{"formula": "Sr2AgIn", "sg": "Fm-3m", "xc": "DFT-r2SCAN", "Sr–Ag nearest-neighbor distance [Å]": 3.46, "Sr–In nearest-neighbor distance [Å]": 3.46}
{"formula": "Ca2Zn3Ga4Sn", "sg": "P-4m2", "xc": "DFT-r2SCAN", "Zn–Ga nearest-neighbor distance [Å]": 2.44, "Ga–Sn nearest-neighbor distance [Å]": 2.71, "Ca–Zn nearest-neighbor distance [Å]": 3.20}
{"formula": "CaScAsO", "sg": "Pmma", "xc": "DFT-r2SCAN", "Sc–O nearest-neighbor distance [Å]": 2.05, "Ca–O nearest-neighbor distance [Å]": 2.23, "Sc–As nearest-neighbor distance [Å]": 2.88}
{"formula": "Rb2Tl2S3", "sg": "C2/m", "xc": "r2SCAN+rVV10", "Tl–S nearest-neighbor distance [Å]": 2.66, "Rb–S nearest-neighbor distance [Å]": 3.28}